{"compound": "BaMnSc2S5", "space_group": "Cmcm", "method": "r2SCAN", "heat of formation [eV atom⁻¹]": -1.98}
{"compound": "intermetallic Ti2RuAu", "space_group": "P4/mmm", "system": "tantalum on the titanium site, on 1 of 16 sublattice sites", "method": "PBEsol", "density of states within about 0.4 eV of the Fermi energy [states/eV per atom]": 0.856}
{"compound": "BiSbTe2S", "space_group": "R3m", "method": "HSE06 + spin-orbit coupling", "S (undoped, 300 K) [μV/K]": -33, "S (undoped, 600 K) [μV/K]": -40}
{"compound": "Be4B6O13", "space_group": "I-43m", "method": "r2SCAN", "shear modulus [GPa]": 148, "Young's modulus [GPa]": 360}
{"compound": "TbCuSb2", "space_group": "P4/nmm", "method": "r2SCAN", "electric field gradient (EFG) Vzz at copper nuclei [×10²¹ V/m²]": 0.07, "asymmetry parameter η of the Cu EFG tensor": 0.00, "unsigned quadrupole coupling constant (QCC) of Cu [MHz]": 0.349, "frequency of the uppermost Cu NQR line [MHz]": 0.174}
{"compound": "intermetallic SrAu6Zn6", "space_group": "Immm", "method": "r2SCAN", "remark": "metallic, and in good metals electrons carry most of the heat", "B/G ratio": 5.28, "vl [km/s]": 3.24, "transverse sound velocity [km/s]": 1.26, "Debye velocity [km/s]": 1.43, "TD [K]": 165, "minimum lattice thermal conductivity κ_min [W m⁻¹ K⁻¹]": 0.48}
{"compound": "V4CrRu", "space_group": "Cmmm", "method": "r2SCAN", "interband imaginary permittivity ε″ at 0.5 eV": 61, "interband imaginary permittivity ε″ at 0.75 eV": 47, "interband imaginary permittivity ε″ at 1 eV": 50, "interband imaginary permittivity ε″ at 1.25 eV": 40, "interband imaginary permittivity ε″ at 1.5 eV": 35, "interband imaginary permittivity ε″ at 2 eV": 37}
{"compound": "calcium copper aluminum germanide (Ca2CuAl4Ge2)", "space_group": "I4/mmm", "method": "r2SCAN", "Bader volume averaged over Ca sites [Å3]": 14.7, "Bader volume averaged over Cu sites [Å3]": 28.3, "Bader volume averaged over Al sites [Å3]": 10.8, "Bader volume averaged over Ge sites [Å3]": 36.9}
{"compound": "orthorhombic Mo3Y2O12", "space_group": "Pbcn", "method": "r2SCAN", "energy above the hull (EAH) [meV/atom]": 8, "cohesive energy [eV atom⁻¹]": 6.20, "density [g/cm³]": 3.08, "expt.": "Mo3Y2O12 (tetragonal, P-421m): density 4.79 g/cm³"}
{"compound": "gallium nitride (GaN)", "system": "iron interstitial", "method": "r2SCAN, against HSE06's band edges", "defect donor level below the conduction band edge [eV]": 0.25, "depth ΔE of the deepest defect level from the closer of Ec and Ev [eV]": 1.45}
{"compound": "Ca4Bi9CdSbO30", "space_group": "P312", "method": "HSE06", "calculated band gap with SOC [eV]": 2.41}
{"compound": "thallium silver cobalt bromide (TlAgCoBr4)", "space_group": "I-4", "method": "r2SCAN+U+rVV10", "energy above the hull (EAH) [meV/atom]": 81, "density [g/cm³]": 5.12, "ΔHf (incl. SOC) [eV atom⁻¹]": -0.584}
{"compound": "TiCr2La2BaO9", "space_group": "Cmmm", "method": "r2SCAN+U", "electric field gradient (EFG) Vzz at barium nuclei [×10²¹ V/m²]": -3.41, "asymmetry parameter η of the Ba EFG tensor": 0.20, "unsigned quadrupole coupling constant (QCC) of Ba [MHz]": 19.5, "frequency of the uppermost Ba NQR line [MHz]": 9.80, "electric field gradient (EFG) Vzz at lanthanum nuclei [×10²¹ V/m²]": 3.17, "asymmetry parameter η of the La EFG tensor": 0.68}
{"compound": "cesium telluride (Cs2Te2)", "space_group": "Pbam", "method": "r2SCAN and r2SCAN+rVV10", "maximum polar-mode LO frequency ωLO [cm^-1]": 99}
{"compound": "Ag2CuPSe4", "space_group": "I-4", "system": "Se vacancy, in the growth that favours it most", "method": "r2SCAN with HSE06 band edges", "remark": "further charges may be stable", "E_form (EF at midgap) [eV]": 1.21}
{"compound": "CuEuSeF", "space_group": "P4/nmm", "method": "r2SCAN", "CBM effective mass [mₑ]": 0.27}
{"compound": "HgCdTe2(100) (P-4m2) [zincblende (110)] deposited on ZnSe(110) (F-43m)", "method": "r2SCAN+rVV10", "work of separation [J/m²]": 0.16, "shortest film–substrate distance [angstrom]": 2.73, "interfacial dipole [eV]": -0.29}
{"compound": "intermetallic Ca2MnPt3", "space_group": "R-3m", "method": "r2SCAN", "density of states at the Fermi level with spin-orbit coupling [per eV per atom]": 0.45, "cohesive energy Ec including the spin-orbit interaction [eV atom⁻¹]": 4.73}
{"compound": "Tl2Zn3S4", "space_group": "Ibam", "method": "DD-r2SCANH with spin-orbit coupling", "lowest direct band-to-band transition energy minus band gap in DD-r2SCANH [eV]": 0.02}
{"compound": "intermetallic La3Rh8Pt", "space_group": "R-3m", "method": "r2SCAN", "occupation n_5d per Pt atom": 8.9, "mean energy of the filled platinum 5d states measured from the Fermi level [eV]": -3.36}
{"compound": "beta-Mo2N", "method": "OFR2", "isotropic modulus of rigidity [GPa]": 91.8, "polycrystalline elastic modulus E [GPa]": 251, "Poisson's ratio of a randomly oriented polycrystal": 0.369, "elastic constant C11 [GPa]": 564, "elastic constant C12 [GPa]": 161, "elastic constant C13 [GPa]": 257, "expt.": "Mo2N (fcc, Fm-3m): Young's modulus 401 GPa (film, nanoindentation)"}
{"compound": "silver oxide (Ag3O)", "space_group": "P-31m", "method": "r2SCAN", "real dielectric function ε1(633 nm)": 8.1, "imaginary part of the relative permittivity at 633 nm": 11}
{"compound": "MgSrBaSbP", "space_group": "Cmc21", "method": "r2SCAN+rVV10", "average QTAIM charge of Ba [e]": 1.33, "average QTAIM charge of Sr [e]": 1.38, "average QTAIM charge of Mg [e]": 1.53, "average QTAIM charge of Sb [e]": -2.09, "average QTAIM charge of P [e]": -2.15}
{"compound": "amorphous Zr38La29Hf19Nb14 oxide", "method": "r2SCAN+rVV10", "remark": "a learned potential made the glass; this method failed its lab check; its conductivities tend to be low", "Allen-Feldman thermal conductivity at 100 K [W m⁻¹ K⁻¹]": 0.418, "Allen-Feldman thermal conductivity at 150 K [W m⁻¹ K⁻¹]": 0.578, "Allen-Feldman thermal conductivity at 200 K [W m⁻¹ K⁻¹]": 0.695, "Allen-Feldman thermal conductivity at 250 K [W m⁻¹ K⁻¹]": 0.777, "Allen-Feldman thermal conductivity at 400 K [W m⁻¹ K⁻¹]": 0.904, "Allen-Feldman thermal conductivity at 500 K [W m⁻¹ K⁻¹]": 0.943}
{"compound": "KGaBr6", "space_group": "P1", "system": "-3% uniaxial strain along [001]", "method": "PBEsol", "remark": "doubtful", "direction-averaged hole mass mh (harmonic mean) [mₑ]": 2.450}
{"compound": "lithium tin selenide (Li2SnSe3)", "space_group": "Cc", "system": "electrons", "method": "r2SCAN + spin-orbit coupling", "largest ratio of power factor to scattering time at 300 K [×10¹⁰ W/(m K² s)]": 6.6, "largest ratio of power factor to scattering time at 600 K [×10¹⁰ W/(m K² s)]": 16, "largest ratio of power factor to scattering time at 900 K [×10¹⁰ W/(m K² s)]": 25}
{"compound": "intermetallic Ti5IrGa2", "space_group": "I4/mmm", "system": "(100) facet, film thickness 6.8 Å", "method": "MACE-MPA-0 (machine-learned potential)", "specific surface energy [J/m²]": 1.66}
{"compound": "magnesium cadmium selenide (MgCdSe2)", "space_group": "R3m", "system": "self-trapped hole", "method": "r2SCAN+rVV10", "remark": "no self-trapped carrier was found", "energy gain upon self-trapping [eV]": 0.00}
{"compound": "VScTe2O8", "space_group": "P21/c", "method": "r2SCAN+rVV10", "Bader volume averaged over Sc sites [Å3]": 8.4, "Bader volume averaged over V sites [Å3]": 7.3, "Bader volume averaged over Te sites [Å3]": 16.9, "Bader volume averaged over O sites [Å3]": 14.2}
{"compound": "RhKH2F8", "space_group": "P-1", "method": "r2SCAN+rVV10", "shortest H–F distance [angstrom]": 0.95, "shortest Rh–F distance [angstrom]": 1.82, "shortest K–F distance [angstrom]": 2.65}
{"compound": "MgSb2Te4", "space_group": "R-3m", "system": "300 K", "method": "r2SCAN+rVV10", "phonon thermal conductivity [W m⁻¹ K⁻¹]": 1.6, "lattice thermal conductivity κ_pure of isotopically pure material [W m⁻¹ K⁻¹]": 1.6, "lattice thermal conductivity κL for 100 nm grains [W m⁻¹ K⁻¹]": 1.2, "thermal diffusivity due to phonons [mm²/s]": 1.2, "heat capacity at constant volume (Cv) [MJ/(m³ K)]": 1.30, "heat-capacity-weighted mean anharmonic linewidth relative to frequency (%)": 3.8}
{"compound": "Sc7CBr12", "space_group": "R3", "method": "r2SCAN+rVV10", "net magnetic moment μ [Bohr magnetons per atom]": 0.00}